First-principles data

1. cubic perovskite BaMoO3 [Pm-3m], -3% uniaxial strain along [111]: LAK theoretical band gap 0.00 eV
2. AgIn [P-6m2]: r2SCAN meta-GGA theoretical band gap 0.00 eV
3. RhTaO4 [#109]: r2SCAN meta-GGA theoretical band gap 1.34 eV
4. Rb2Cd2Te2S [#12]: HSE06 hybrid DFT theoretical band gap 2.44 eV
5. Sb2Te3 [C2/m]: r2SCAN+rVV10 theoretical band gap 0.33 eV [measured: Sb2Te3 (R-3m): band gap 0.3 eV (300 K)]
6. RbTaO3 [Pm-3m]: HSE06 hybrid DFT theoretical band gap 3.35 eV
7. WCl6 [P-31m]: evGW@r2SCAN theoretical band gap 3.93 eV
8. SnGeTe3 [#162], -2% biaxial strain in the (0001) plane: LDA+SOC theoretical band gap 0.00 eV
9. Ti3Se3S [#176]: HSE06 hybrid DFT theoretical band gap 0.00 eV
10. Fr2CuAgO4 [#38]: M06-SX theoretical band gap 3.38 eV
11. SnAsTe3 [#11]: HSE06 hybrid DFT theoretical band gap 0.00 eV
12. Li2LaAcF8 [I-4]: HSE06 hybrid DFT theoretical band gap 9.55 eV
13. Pb2HfSnO6 [#123]: r2SCAN+rVV10 theoretical band gap 2.93 eV
14. LiTlSnS2 [#12]: r2SCAN+rVV10 theoretical band gap 0.71 eV
15. ordered CoAlSn0.5Si0.5 [#74]: GAM theoretical band gap 0.00 eV
16. BeCdO2 [I-42d], at 3 GPa: N12-SX theoretical band gap 3.04 eV
17. MgMnBi2S4Br2 [#12], (100) facet, 12.5 Å film: HISS (remark: not the ground state) theoretical band gap 1.80 eV
18. SnSi4C [#8]: DFT (PBEsol) theoretical band gap 0.00 eV
19. Pb3MgSnTe5 [#160]: r2SCAN+SOC theoretical band gap 0.18 eV
20. K2Sc2B2TeO10 [P21/c]: r2SCAN meta-GGA theoretical band gap 4.03 eV
21. K2CoCl2F2 [#12]: HSE06 hybrid DFT theoretical band gap 4.78 eV
22. Ra2AgF6 [#64]: HSE06 hybrid DFT theoretical band gap 2.71 eV
23. ordered In0.5Al0.5Cl3 [#5], +1% biaxial strain in the (001) plane, other dimensions held: M06-SX theoretical band gap 5.63 eV
24. LiSr2(CN2)I3 [Fd-3m]: HSE06 hybrid DFT theoretical band gap 5.27 eV